In6Ag3Au3NiCu2 in R3, no. 146 was studied in PET-OMat-S (machine-learned potential), where its conventional cell volume (hexagonal axes, 45 atoms) equals 899.1 Å³ and its volume per atom equals 19.98 Å³.

Within DFT-r2SCAN, In3Pd3Pt3ScZr2 in Imm2, no. 44 is found to have a conventional cell volume (Z = 2) of 426.8 Å³ and a volume per atom of 17.78 Å³.

Within HSE12s, Sn2Li2YCa in P-3m1, no. 164 is found to have a conventional cell volume of 146.9 Å³ and a number of atoms in the cell of 6.

Bi4Mg4Rb2KCs in I4mm, no. 107 was studied in PET-OMat-S (machine-learned potential), where its conventional cell volume equals 898.2 Å³ and its number of atoms in the cell equals 24.

AlNaFr2F6 in Fm-3m, no. 225 was studied in LDA+SOC, where its conventional cell volume equals 622.3 Å³ and its number of atoms in the cell equals 40.

Within DFT-r2SCAN, Pt6Ti2HfMg3 in Cmmm, no. 65 is found to have a conventional cell volume (Z = 2) of 381.5 Å³.

GeSc2Te4 in I-4m2, no. 119 was studied in PET-OMAD-S (machine-learned potential), where its conventional cell volume equals 391.7 Å³ and its number of formula units Z equals 2.

CaBa2LiH7 in P1, no. 1 was studied in DFT-r2SCAN, where its conventional cell volume equals 177.8 Å³ and its number of formula units Z equals 1.

K2Fe2O(C2O4)2Cl2·4H2O in Fdd2, no. 43 was studied in r2SCAN+U+rVV10, where its conventional cell volume equals 3013 Å³, its number of atoms in the cell equals 248 and its volume per atom equals 12.15 Å³.

Within DFT-HSE06, In4Al3As2Bi5 in R3m is found to have a conventional cell volume (hexagonal axes, Z = 3) of 1373 Å³ and a volume per atom of 32.70 Å³.

Ag2Li in P-3m1, no. 164 was studied in RPBE, where its conventional cell volume (Z = 1) equals 53.27 Å³.

Within vdW-DF3-opt1, Nb2AsP in Pc, no. 7 is found to have a conventional cell volume of 132.9 Å³, a number of formula units Z of 2 and a volume per atom of 16.61 Å³.